Within r2SCAN+U+rVV10, MnBa₂Cl₆ [P2₁/c, no. 14] is found to have an energy above the convex hull of 4 meV per atom and a calculated density of 3.62 g/cc.
Cs3TlF6 [I4/mmm] was studied in r²SCAN, where its energy above the convex hull equals 66 meV per atom, its E_coh equals 3.52 eV/atom, its calculated density equals 4.87 g/cc and its formation energy with SOC equals -2.571 eV/atom.
Within r2SCAN+U, RbNpO₁₁N₃ [R3̄c, no. 167] is found to have an energy above the convex hull of 0.0 meV per atom and a calculated density of 3.75 g/cc.
C6H3O2NCl2 [P-1] was studied in r2SCAN+rVV10, where its energy above the convex hull equals 467 meV per atom, its E_coh equals 4.83 eV/atom and its calculated density equals 1.84 g/cc.
Within r²SCAN, AgSbF₆ [Fm3̄m, no. 225] is found to have an energy above the convex hull of 19 meV per atom, an E_coh of 3.54 eV/atom, a calculated density of 3.54 g/cc and a formation energy with SOC of -2.199 eV/atom. Experiment gives AgSbF6 (KSbF6 type, cubic, Ia-3) a density of 4.75 g/cm³ (pycnometry).
RaCl₂ [Fm3̄m, no. 225] was studied in r2SCAN+rVV10, where its energy above the convex hull equals 15 meV per atom, its E_coh equals 4.39 eV/atom, its calculated density equals 4.72 g/cc and its formation energy with SOC equals -2.951 eV/atom. Experiment gives RaCl2 (phase not stated) a density of 4.91 g/cm³ (monoclinic).
Within r2SCAN+rVV10, SbCl3F6 [Cmce] is found to have an energy above the convex hull of 0.0 meV per atom, an E_coh of 2.87 eV/atom, a calculated density of 3.27 g/cc and a formation energy with SOC of -1.664 eV/atom.
IrCoMn₂Ti₂Si₂ [P4̄m2, no. 115] was studied in r²SCAN, where its energy above the convex hull equals 94 meV per atom, its E_coh equals 5.25 eV/atom, its calculated density equals 8.80 g/cc and its formation energy with SOC equals -0.624 eV/atom.
InMnLiCl₆ [P4₂nm, no. 102] was studied in r2SCAN+U, where its energy above the convex hull equals 22 meV per atom and its calculated density equals 3.13 g/cc.
Within r²SCAN, Rb3MgH5 [I4/mcm] is found to have an energy above the convex hull of 15 meV per atom, an E_coh of 2.03 eV/atom and a calculated density of 2.48 g/cc.
Within r2SCAN+U, Cr₂MnCuO₆ [P1, no. 1] is found to have an energy above the convex hull of 19 meV per atom and a calculated density of 5.46 g/cc.
Pb₄Na₃CsBr₁₂ [Im3̄, no. 204] was studied in r2SCAN+rVV10, where its energy above the convex hull equals 59 meV per atom, its E_coh equals 3.05 eV/atom, its calculated density equals 4.71 g/cc and its formation energy with SOC equals -1.278 eV/atom.
Within r2SCAN+rVV10, YPSe₃S [P1̄, no. 2] is found to have an energy above the convex hull of 1 meV per atom, an E_coh of 4.23 eV/atom and a calculated density of 4.17 g/cc.
K₄W₂O₆S₂·3H₂O [C2/c, no. 15] was studied in r²SCAN, where its energy above the convex hull equals 0.0 meV per atom, its E_coh equals 4.49 eV/atom, its calculated density equals 3.24 g/cc and its formation energy with SOC equals -1.672 eV/atom.
Within r2SCAN+rVV10, VBr₄F₆ [P2₁/c, no. 14] is found to have an energy above the convex hull of 0.0 meV per atom, an E_coh of 3.22 eV/atom and a calculated density of 3.88 g/cc.
Within r2SCAN+U, RuCoSrO₆ [P312, no. 149] is found to have an energy above the convex hull of 50 meV per atom and a calculated density of 4.93 g/cc.
CsRaTaS4 [P21/m] was studied in r2SCAN+rVV10, where its energy above the convex hull equals 1 meV per atom, its E_coh equals 5.01 eV/atom, its calculated density equals 4.86 g/cc and its formation energy with SOC equals -1.706 eV/atom.
BaZn₃B₂O₆F₂ [P3̄, no. 147] was studied in r²SCAN, where its energy above the convex hull equals 12 meV per atom, its E_coh equals 5.23 eV/atom and its calculated density equals 5.10 g/cc.
Within r²SCAN, LaMgAuP2 [P3m1] is found to have an energy above the convex hull of 0.0 meV per atom, an E_coh of 4.24 eV/atom, a calculated density of 6.44 g/cc and a formation energy with SOC of -1.074 eV/atom.
(NH4)2C4N12 [C2/m] was studied in r2SCAN+rVV10, where its energy above the convex hull equals 277 meV per atom, its E_coh equals 4.40 eV/atom and its calculated density equals 1.68 g/cc.
Within r2SCAN+U+rVV10, CrO(PO4) [P-1] is found to have an energy above the convex hull of 86 meV per atom and a calculated density of 3.16 g/cc.
Within r2SCAN+rVV10, In2NbCl6 [P21/c] is found to have an energy above the convex hull of 47 meV per atom, an E_coh of 3.58 eV/atom and a calculated density of 3.72 g/cc.
Cd₂Rb₂PoO₆ [C2/m, no. 12] was studied in r²SCAN, where its energy above the convex hull equals 0.0 meV per atom, its E_coh equals 3.36 eV/atom, its calculated density equals 6.06 g/cc and its formation energy with SOC equals -1.215 eV/atom.
Zn₂BaAs₂ [Fddd, no. 70] was studied in r2SCAN+rVV10, where its energy above the convex hull equals 59 meV per atom, its E_coh equals 3.13 eV/atom and its calculated density equals 5.80 g/cc.